Q: What does r2SCAN+rVV10 give for C9H14N4O3 [Pc, #7]?
A: The Bader partial charge averaged over C sites is 0.60 e, the Bader partial charge averaged over H sites is 0.06 e, the Bader partial charge averaged over O sites is -1.15 e and the Bader partial charge averaged over N sites is -0.71 e.

Q: What does r²SCAN give for Ge1 Ni2 Se4 [Pnma, #62]?
A: The Bader partial charge averaged over Ni sites is 0.70 e, the Bader partial charge averaged over Ge sites is 0.99 e and the Bader partial charge averaged over Se sites is -0.60 e.

Q: What does r²SCAN give for UNpGa [P-1]?
A: The Bader partial charge averaged over U sites is 0.55 e, the Bader partial charge averaged over Np sites is 0.12 e and the Bader partial charge averaged over Ga sites is -0.67 e.

Task: estimate the r²SCAN result for Ga1 N2 Y3 [P6_3/mmc, #194].
Answer: Bader partial charge averaged over Y sites 1.79 e, Bader partial charge averaged over Ga sites -1.35 e and Bader partial charge averaged over N sites -2.01 e

Task: estimate the r²SCAN result for Mg5 Ni1 Pd6 [Immm, #71].
Answer: Bader partial charge averaged over Mg sites 1.59 e, Bader partial charge averaged over Ni sites 0.05 e and Bader partial charge averaged over Pd sites -1.33 e

Task: estimate the r²SCAN result for Ba1 F6 Sb1 [C2/m, #12].
Answer: Bader partial charge averaged over Ba sites 1.78 e, Bader partial charge averaged over Sb sites 2.82 e and Bader partial charge averaged over F sites -0.77 e

Task: estimate the r²SCAN result for Al5 Cu1 Sc6 [Cmmm, #65].
Answer: Bader partial charge averaged over Sc sites 1.33 e, Bader partial charge averaged over Cu sites -1.30 e and Bader partial charge averaged over Al sites -1.34 e

Task: estimate the r²SCAN result for Al12 Ge1 Mg16 [R3m, #160].
Answer: Bader partial charge averaged over Mg sites 1.38 e, Bader partial charge averaged over Al sites -1.73 e and Bader partial charge averaged over Ge sites -1.29 e

Q: What does r2SCAN+rVV10 give for C5H4O3 [P212121]?
A: The Bader partial charge averaged over C sites is 0.63 e, the Bader partial charge averaged over H sites is 0.11 e and the Bader partial charge averaged over O sites is -1.19 e.

Task: estimate the r2SCAN+U result for Mn4 O7 [P-1, #2].
Answer: Bader partial charge averaged over Mn sites 1.94 e and Bader partial charge averaged over O sites -1.11 e

Q: What does r²SCAN give for Be1 Ge2 Na2 O6 [Fdd2, #43]?
A: The Bader partial charge averaged over Na sites is 0.89 e, the Bader partial charge averaged over Be sites is 1.77 e, the Bader partial charge averaged over Ge sites is 2.47 e and the Bader partial charge averaged over O sites is -1.41 e.

Task: estimate the r2SCAN+U+rVV10 result for Fe2 I8 K1 Pd1 [P-1, #2].
Answer: Bader partial charge averaged over K sites 0.85 e, Bader partial charge averaged over Fe sites 1.02 e, Bader partial charge averaged over Pd sites 0.31 e and Bader partial charge averaged over I sites -0.40 e

Q: What does r²SCAN give for Ga3 Rh2 Sr1 [Cmcm, #63]?
A: The Bader partial charge averaged over Sr sites is 1.37 e, the Bader partial charge averaged over Rh sites is -0.87 e and the Bader partial charge averaged over Ga sites is 0.12 e.

Task: estimate the r2SCAN+U result for F6 Ni1 Sr1 Zn1 [P-31c, #163].
Answer: Bader partial charge averaged over Sr sites 1.76 e, Bader partial charge averaged over Zn sites 1.51 e, Bader partial charge averaged over Ni sites 1.49 e and Bader partial charge averaged over F sites -0.79 e

Q: What does r²SCAN give for ordered Ba0.5Sr0.5InGe [P-3m1, #164]?
A: The Bader partial charge averaged over Ba sites is 1.19 e, the Bader partial charge averaged over Sr sites is 1.39 e, the Bader partial charge averaged over In sites is -0.24 e and the Bader partial charge averaged over Ge sites is -1.05 e.

Task: estimate the r2SCAN+U+rVV10 result for C4H6MnO5 [Pna2_1, #33].
Answer: Bader partial charge averaged over Mn sites 1.60 e, Bader partial charge averaged over H sites 0.25 e, Bader partial charge averaged over C sites 0.84 e and Bader partial charge averaged over O sites -1.30 e